Rb2TeSe2 (space group Cmc21)
functional: DD-r2SCANH with spin-orbit coupling
difference between the lowest direct and fundamental band gaps (E_dir − Eg) in DD-r2SCANH: 0.07 eV

SbOCl (space group Pnma)
functional: DD-r2SCANH with spin-orbit coupling
difference between the lowest direct and fundamental band gaps (E_dir − Eg) in DD-r2SCANH: 0.17 eV

ScCuAsI (space group P-3m1)
functional: DD-r2SCANH with spin-orbit coupling
difference between the lowest direct and fundamental band gaps (E_dir − Eg) in DD-r2SCANH: 0.57 eV

Sr4H4I3Br (space group P4mm)
functional: DD-r2SCANH with spin-orbit coupling
difference between the lowest direct and fundamental band gaps (E_dir − Eg) in DD-r2SCANH: 0.00 eV

Cs2NaSbF6 (space group Fm-3m)
functional: DD-r2SCANH with spin-orbit coupling
difference between the lowest direct and fundamental band gaps (E_dir − Eg) in DD-r2SCANH: 0.42 eV

LiBaP7 (space group R3m)
functional: DD-r2SCANH with spin-orbit coupling
difference between the lowest direct and fundamental band gaps (E_dir − Eg) in DD-r2SCANH: 0.09 eV

KPb(CO3)F (space group P-6m2)
functional: DD-r2SCANH with spin-orbit coupling
difference between the lowest direct and fundamental band gaps (E_dir − Eg) in DD-r2SCANH: 0.00 eV

Mg3Ga4Se4S5 (space group P-3m1)
functional: DD-r2SCANH with spin-orbit coupling
difference between the lowest direct and fundamental band gaps (E_dir − Eg) in DD-r2SCANH: 0.00 eV

Cs3Rb(O2)2 (space group Pmm2)
functional: DD-r2SCANH with spin-orbit coupling
difference between the lowest direct and fundamental band gaps (E_dir − Eg) in DD-r2SCANH: 0.07 eV

alpha-SnSe (space group Pnma)
functional: DD-r2SCANH with spin-orbit coupling
difference between the lowest direct and fundamental band gaps (E_dir − Eg) in DD-r2SCANH: 0.30 eV

calcite-type ScBO3
functional: DD-r2SCANH
difference between the lowest direct and fundamental band gaps (E_dir − Eg) in DD-r2SCANH: 0.00 eV

K3Nb(O2)4 (space group I-42m)
functional: DD-r2SCANH with spin-orbit coupling
difference between the lowest direct and fundamental band gaps (E_dir − Eg) in DD-r2SCANH: 0.15 eV